We ran HSE06+SOC on holes in delafossite AgScO2 (space group No. 166) and found that its Seebeck coefficient at 900 K (doping 1e+18 per cm³) is 834 μV/K, its Seebeck coefficient at 900 K (doping 1e+19 per cm³) is 636 μV/K, its Seebeck coefficient at 900 K (doping 1e+20 per cm³) is 438 μV/K and its Seebeck coefficient at 900 K (doping 1e+21 per cm³) is 243 μV/K.

When electrons in orthorhombic ordered ZnTe0.8S0.2 (space group No. 44) is calculated with HSE06+SOC, the Seebeck coefficient at 900 K (doping 1e+18 per cm³) is -409 μV/K, the Seebeck coefficient at 900 K (doping 1e+19 per cm³) is -223 μV/K and the Seebeck coefficient at 900 K (doping 1e+20 per cm³) is -105 μV/K.